DFT results

- Ba4Tl3InAs4 (space group Cm): DFT-r2SCAN density ρ 6.406 g/cm³, avg. NN distance r_NN 3.037 Å, a 23.33 Å, lattice parameter b 4.642 Å, cell parameter along the c axis 8.041 Å, angle β between the conventional lattice vectors a and c 110.1 °
- BaRu3O9 (space group P21/m): DFT-r2SCAN density ρ 5.82 g/cm³
- Mn5FeO12 (space group C2/m): r²SCAN+U+rVV10 density ρ 4.64 g/cm³
- a-GeSiS (atomic ratio Ge:Si:S = 23:10:67): r²SCAN+rVV10 (remark: a learned potential made the glass) density ρ 2.377 g/cm³, modulus of elasticity 13.406 GPa, average number of nearest neighbors per atom 2.660, mean bond length 2.204 Å, energy of formation ΔE_f -0.388 eV/atom
- amorphous Ge40Sb14Te46: r²SCAN+rVV10 (remark: a learned potential made the glass) density ρ 5.601 g/cm³, modulus of elasticity 28.334 GPa, average number of nearest neighbors per atom 2.967, mean bond length 2.726 Å, energy of formation ΔE_f 0.070 eV/atom
- Ba24LaO25 (space group I4/m): SCAN density ρ 6.07 g/cm³, density of states at the Fermi level 0.11 per eV per atom
- Ce3N4 (space group I-43d), no spin: DFT-r2SCAN density ρ 7.77 g/cm³, atomisation energy per atom 5.94 eV/atom
- NiMnCr2O6 (space group R3): r²SCAN+U density ρ 5.42 g/cm³, energy relative to the most stable decomposition products 24 meV per atom
- KCu3AuTe2 (space group P4/nmm): DFT-r2SCAN density ρ 7.18 g/cm³, energy relative to the most stable decomposition products 23 meV per atom, atomisation energy per atom 3.28 eV/atom, density of states at the Fermi level 0.38 per eV per atom
- PtSiSb2 (space group P31): r²SCAN+rVV10 density ρ 8.41 g/cm³, energy relative to the most stable decomposition products 68 meV per atom, atomisation energy per atom 4.46 eV/atom, density of states at the Fermi level 0.01 per eV per atom
- Fe2ScSbS5 (space group P21/m): r²SCAN+rVV10 density ρ 3.97 g/cm³, energy relative to the most stable decomposition products 214 meV per atom, atomisation energy per atom 4.33 eV/atom, density of states at the Fermi level 0.47 per eV per atom
- CaAlBiO (space group P63mc): DFT-r2SCAN density ρ 5.370 g/cm³, avg. NN distance r_NN 2.169 Å, a 4.190 Å, cell parameter along the c axis 11.88 Å, mean distance between the bismuth site and the 3 closest atoms 2.689 Å
- YScZr2N4 (space group R-3m): DFT-r2SCAN density ρ 6.22 g/cm³, energy relative to the most stable decomposition products 16 meV per atom, density of states at the Fermi level 0.24 per eV per atom
- Cs2GeO2Se (space group P-1): r²SCAN+rVV10 density ρ 4.65 g/cm³, energy relative to the most stable decomposition products 18 meV per atom, atomisation energy per atom 4.01 eV/atom
- Y3Sc2Ga2N7 (space group R-3m): DFT-r2SCAN density ρ 5.790 g/cm³, avg. NN distance r_NN 2.285 Å, a 3.278 Å, cell parameter along the c axis 54.93 Å, mean distance between the gallium site and the 6 closest atoms 2.221 Å
- strontium iodide (SrI2) (space group Pnnm): DFT-r2SCAN density ρ 3.96 g/cm³, atomisation energy per atom 3.38 eV/atom; vs expt.: SrI2 (Pbca): density = 4.55 g/cm³, cohesive energy = 224.2 kcal/mol